formula  space group  method  remark  magnetic moment [μB per formula unit]
La2CrGa6  No. 225  HSE06  not the ground state  3.17
Rb4CuAuCl8  No. 65  r2SCAN+D3  -  0.00
AsP14S2  No. 7  r2SCAN+rVV10  -  0.00
TlSrMg3V3O12  Imma  r2SCAN  -  0.00
Ti2MnCo3  Cmmm  r2SCAN  -  5.92
K3NbTe3Se  No. 62  r2SCAN+rVV10  -  0.00
Cu2HgSiTe3Se  No. 8  r2SCAN  -  0.00
CaTiV(PO4)3  Cc  r2SCAN+U  -  2.00
Tl5Nb2S4Br9  Immm  r2SCAN  -  0.00
LaTa2NbN6  No. 12  r2SCAN  -  0.00
Li8Al3As  No. 119  PBE  -  0.00
Mn2Fe5Si8O24  No. 58  r2SCAN+U  -  4.00
Mo2SiO6  No. 62  r2SCAN  -  0.00
ZrCl  P-43m  r2SCAN+rVV10  -  0.00
Zr3FeO  Pm-3m  AM05+SOC  not the ground state  2.39
AgGa2As  P1  r2SCAN+rVV10  -  0.00
1T-CrTe2  No. 164  r2SCAN+SOC  -  2.58
Ba2ScOsO6  No. 166  r2SCAN  -  0.00
HgWSe2  No. 187  HSE06+D3  -  0.00
TiMo  No. 221  r2SCAN+rVV10  -  0.00
Pb2BiVO6  P4/mmm  PBE+U  not the ground state  1.02
RuCo4  No. 87  PBEsol  another spin order may be lower  3.57
Cs2In3I11  C2  PBE  -  0.00
Lu3Mg2Sb3O14  No. 166  r2SCAN  -  0.00